Calculated properties

According to r2SCAN, orthorhombic TiTaW4 [Cmmm, No. 65] has a volume of the unit cell (Z = 2) of 194.5 Å³ and a volume per atom of 16.21 Å³.

At the r²SCAN+rVV10 level, chalcopyrite CdSiSb2 shows a volume of the unit cell (16 atoms) of 478.4 Å³.

At the PET-OMat-S (machine-learned potential) level, hexagonal molybdenum dinitride [P6_3/mmc, No. 194] shows a volume of the unit cell of 57.39 Å³ and a number of atoms in the cell of 6.

At the r²SCAN+rVV10 level, triclinic HfSiF8 [P-1, No. 2] shows a volume of the unit cell (80 atoms) of 1101 Å³.

According to r2SCAN, tetragonal ordered Ge0.5Sn0.5S2 [I-4, No. 82] has a volume of the unit cell of 316.6 Å³, a number of atoms in the cell of 12 and a volume per atom of 26.39 Å³.

According to LDA, zinc-blende MnSe [F-43m] (remark: not the ground state) has a volume of the unit cell (8 atoms) of 176.9 Å³.

At the r2SCAN level, NiCrO3 [R-3] shows a volume of the unit cell (hexagonal axes) of 283.2 Å³ and a number of formula units Z of 6.

At the r²SCANh level, cubic beryllium carbide [Fm-3m, No. 225] shows a volume of the unit cell (Z = 4) of 80.28 Å³ and a volume per atom of 6.690 Å³.

According to r2SCAN, HoMg [Pm-3m] has a volume of the unit cell (2 atoms) of 53.78 Å³.

According to PBEsol, monoclinic Y4Te3Se3S [C2, No. 5] has a volume of the unit cell of 621.0 Å³ and a number of atoms in the cell of 22.

At the r2SCAN level, monoclinic Y3Pd4In2 [C2/m, No. 12] shows a volume of the unit cell (18 atoms) of 387.5 Å³.

According to PBEsol, tetragonal CsIr4Ga4 [P4/mmm, No. 123] has a volume of the unit cell of 173.6 Å³ and a number of formula units Z of 1.